Simulation summary

We ran r2SCAN+U on trigonal VZn₂Tl₃F₉ in P3̄m1, no. 164 and found that its mean V spin magnetic moment including the spin polarization it induces is 3 μB.
We ran r²SCAN on monoclinic VAsO₄ in P2₁/c, no. 14 and found that its mean V spin magnetic moment including the spin polarization it induces is 2 μB.
When orthorhombic TaCr₂Ba₃O₉ in Ama2, no. 40 is calculated with r2SCAN+U, the mean Cr spin magnetic moment including the spin polarization it induces is 2.5 μB.
We ran r²SCAN on CaBiOsO6 in P-31c and found that its mean Os spin magnetic moment including the spin polarization it induces is 0.99 μB.
We ran r2SCAN+U on orthorhombic MoUIn₂O₈ in Cmmm, no. 65 and found that its mean Mo spin magnetic moment including the spin polarization it induces is 2 μB.
We ran r2SCAN+U on monoclinic TaScMn₂O₆ in P2₁/c, no. 14 and found that its mean Mn spin magnetic moment including the spin polarization it induces is 5 μB.
When MnMo2O8 in P-1 is calculated with r2SCAN+U+rVV10, the mean Mn spin magnetic moment including the spin polarization it induces is 3 μB.
When monoclinic VInSe₃ in P2₁/m, no. 11 is calculated with r²SCAN, the mean V spin magnetic moment including the spin polarization it induces is 2 μB.
We ran r²SCAN on trigonal PtRaAsO₆ in P312, no. 149 and found that its mean Pt spin magnetic moment including the spin polarization it induces is 1 μB.
We ran r²SCAN on Sr2NiPoO6 in C2/m and found that its mean Ni spin magnetic moment including the spin polarization it induces is 1.87 μB.
We ran r²SCAN on monoclinic IrCd₂K₂O₆ in C2/m, no. 12 and found that its mean Ir spin magnetic moment including the spin polarization it induces is 2.67 μB.
We ran r2SCAN+U on monoclinic W₂ZnBa₃O₉ in C2, no. 5 and found that its mean W spin magnetic moment including the spin polarization it induces is 1 μB.
When tetragonal PdRb₄SbCl₁₂ in P4/mmm, no. 123 is calculated with r²SCAN, the mean Sb spin magnetic moment including the spin polarization it induces is 0.29 μB.
When Ti3CrIn2C2 in P3m1 is calculated with r²SCAN, the mean Cr spin magnetic moment including the spin polarization it induces is 1.92 μB.
When monoclinic FeTiP₂O₈ in P2₁/m, no. 11 is calculated with r2SCAN+U, the mean Fe spin magnetic moment including the spin polarization it induces is 4 μB.
We ran r²SCAN on orthorhombic PtCoTi in Cmcm, no. 63 and found that its mean Co spin magnetic moment including the spin polarization it induces is 0.86 μB.
When trigonal CoGdTeO₆ in P3̄1c, no. 163 is calculated with r2SCAN+U, the mean Gd spin magnetic moment including the spin polarization it induces is 7 μB.
We ran r2SCAN+U on orthorhombic VRb₂O₃ in Cmcm, no. 63 and found that its mean V spin magnetic moment including the spin polarization it induces is 1 μB.
We ran r²SCAN on tetragonal RhPdGeO₆ in P4₂nm, no. 102 and found that its mean Rh spin magnetic moment including the spin polarization it induces is 1 μB.
We ran r2SCAN+U on Na6CoCl8 in R-3m and found that its mean Co spin magnetic moment including the spin polarization it induces is 3 μB.
We ran r2SCAN+U on monoclinic VLi₂OF₄ in Cc, no. 9 and found that its mean V spin magnetic moment including the spin polarization it induces is 1 μB.
We ran r²SCAN on tetragonal Al₂NiFe in P4/mmm, no. 123 and found that its mean Fe spin magnetic moment including the spin polarization it induces is 1.38 μB.
We ran r²SCAN on cubic Nb₄GaSe₄S₄ in F4̄3m, no. 216 and found that its mean Nb spin magnetic moment including the spin polarization it induces is 0.21 μB.
We ran r²SCAN on monoclinic Cr₂ScNa₃S₆ in C2/m, no. 12 and found that its mean Cr spin magnetic moment including the spin polarization it induces is 3 μB.
We ran r2SCAN+U on tetragonal VInMgO₄ in P4₁22, no. 91 and found that its mean V spin magnetic moment including the spin polarization it induces is 2 μB.
We ran r²SCAN on low-temperature 4H-MnSrO₃ and found that its mean Mn spin magnetic moment including the spin polarization it induces is 2.86 μB.
We ran r2SCAN+rVV10 on triclinic C₁₅H₁₃Br₂MnN₃ in P1̄, no. 2 and found that its mean Mn spin magnetic moment including the spin polarization it induces is 5 μB.